Calculated properties

Ti3SnO in Pm-3m by DFT-r2SCAN => shear modulus G 76 GPa, modulus of elasticity 191 GPa
CaPtSi (001) in P2_13, d_slab = 12.6 Å by HSEsol => calculated energy gap 0.00 eV
ScAu2Zn2 in I4/mmm by DFT-r2SCAN => Fermi-level DOS projected onto Sc 3d orbitals (per eV per Sc atom) 0.69, Fermi-level DOS projected onto Au 5d orbitals (per eV per Au atom) 0.052, Fermi-level DOS projected onto Zn 3d orbitals (per eV per Zn atom) 0.005
SrRh5Sb3 in Cmcm by DFT-r2SCAN => heat of formation -0.57 eV per atom
zincblende GaAs, In substituting for Ga neighboring C substituting for As by DFT-HSE06 => pair binding energy for Fermi level at the valence band maximum (> 0 is attractive) 0.11 eV, pair binding energy for Fermi level in the middle of the gap (> 0 is attractive) 0.11 eV, pair binding energy for Fermi level at the conduction band minimum (> 0 is attractive) 0.11 eV, pair binding energy for neutral defects (> 0 is attractive) 0.11 eV
YLu5WO12 in P1 by DFT-r2SCAN => average volume per atom 12.9 Å3/atom
alpha-TiNI in Pmmn by DFT-HSE06 => calculated smallest direct gap 0.54 eV, calculated band gap including spin-orbit coupling 0.47 eV, calculated lowest direct bandgap including spin-orbit interaction 0.47 eV
Pd5BiTe in P4/mmm by DFT-r2SCAN => mean Bader effective charge Q_B of Pd -0.18 e, mean Bader effective charge Q_B of Bi 0.58 e, mean Bader effective charge Q_B of Te 0.30 e
Sc2Ru2Ga in P4/mbm by DFT-r2SCAN => zz component of the Sc electric-field-gradient tensor in its principal axis system 3.73 ×10²¹ V/m², Sc quadrupolar asymmetry parameter η_Q 0.79, absolute value of the nuclear quadrupole coupling constant of scandium 19.9 MHz, Sc NQR frequency ν_NQR (highest line) 3.97 MHz, zz component of the Ru electric-field-gradient tensor in its principal axis system 7.39 ×10²¹ V/m², Ru quadrupolar asymmetry parameter η_Q 0.55
Pb2(HF2)(PF6)F2 in P-1 by r2SCAN+rVV10 and r2SCAN => hole Fröhlich parameter α_h 11.7, mean polar LO phonon energy 41 meV
Pt5Ge in C2/m by DFT-r2SCAN => lowest ω_opt(Γ) (< 0 if imaginary) 18.43 cm^-1
Ti2CoPt2CuZn2 in P-4m2 by DFT-r2SCAN => calculated energy gap 0.00 eV
β-Si3N4 in P63/m, O on N's site next to interstitial O by DFT-HSE06 => metastable trap level E_t − E_v (−2/−3) 4.67 eV, metastable trap depth E_c − E_t (−2/−3) 1.10 eV
Co3Al2B2 in Cmmm by DFT-r2SCAN => maximum on-site magnetic moment 0.84 μ_B, volume magnetization μ_0M 0.39 T, magnitude of the spin polarisation of the Fermi-level density of states 5 %, min(E_non-FM) − E_FM 22 meV per magnetic atom
Ca3GaAs3 in Pnma by DFT-r2SCAN => density ρ 4.01 g/cm^3, ΔE vs. competing phases -22 meV atom⁻¹, cohesive energy E_c 3.73 eV per atom; vs measured: density 4.02 g/cm³ (orthorhombic, calculated from X-ray cell)
Cs2HgOsF6 in C2/m by DFT-r2SCAN => calculated energy gap 0.75 eV
Mg2Sb3(BF4)4F9 in P1 by r2SCAN+rVV10 => heat of formation -3.01 eV per atom
In5Ga4Bi2 in C2/m by DFT-r2SCAN => Fermi-level DOS projected onto In 5s orbitals (per eV per In atom) 0.12, Fermi-level DOS projected onto In 5p orbitals (per eV per In atom) 0.20, Fermi-level DOS projected onto Ga 4s orbitals (per eV per Ga atom) 0.068, Fermi-level DOS projected onto Ga 4p orbitals (per eV per Ga atom) 0.23, Fermi-level DOS projected onto Bi 6s orbitals (per eV per Bi atom) 0.031, Fermi-level DOS projected onto Bi 6p orbitals (per eV per Bi atom) 0.41
ZnRh2SiS6 in R-3m by r2SCAN+rVV10 => heat of formation -0.56 eV per atom
Mo2Co3Ir3 in P-6m2 by DFT-r2SCAN => ε′(633 nm) 13, imaginary part of the relative permittivity at 633 nm 51
Cu2CdGeSe4 in Pc, p-type conduction by r2SCAN + SOC (remark: The undoped crystal's own electrons and holes change the coefficient by 10 μV/K or more up to 10¹⁸ per cm³ at 300 K, up to 10¹⁹ at 600 K and up to 10²⁰ at 900 K, and the second set's often at heavier doping and lower temperature too. Those values, of which some even have their sign reversed, hang on the gap, and on giving electrons and holes the same relaxation time. r2SCAN usually makes a gap too narrow. HSE06 gives these bands a gap of 0.85 eV) => thermopower S with 1e+18 carriers/cm³ at 600 K -127 μV K⁻¹, thermopower S with 1e+19 carriers/cm³ at 600 K 203 μV K⁻¹, thermopower S with 1e+20 carriers/cm³ at 600 K 237 μV K⁻¹, thermopower S with 1e+21 carriers/cm³ at 600 K 100 μV K⁻¹
ε-Ag2V4O11, native vanadium interstitial by r2SCAN with HSE06 band edges (remark: further charges may be stable) => zero-phonon line for hole capture in charge state +4 1.21 eV, E_rel (h⁺ capture at q = +4) 0.69 eV, avg. phonon energy (h⁺ capture at q = +4) 67 meV, lower bound to the Huang-Rhys S factor for hole capture at a centre in charge state +4 10.3
SrZn2N2 in P-3m1, at 300 kelvin by DFT-r2SCAN => phonon thermal conductivity (κ_ph) 8.6 W/mK, monoisotopic lattice thermal conductivity 8.8 W/mK, κ_L at 100 nm grain size 5.9 W/mK, lattice thermal diffusivity α_L 3.2 mm²/s, volumetric specific heat at constant volume 2.65 MJ/(m³ K), heat-capacity-weighted anharmonic linewidth-to-frequency ratio in percent 3.2
Ca3Mn2N4 in Pnna by r2SCAN shifted to the HSE06 gap => long-wavelength index of refraction 2.97, clamped-ion dielectric permittivity ε(∞) 8.85, index of refraction at 589 nm 2.71, long-wavelength birefringence 0.652, refractive-index anisotropy at 589 nm 0.203, optical absorption edge at 1 μm⁻¹ (direct transitions only) 1.39 eV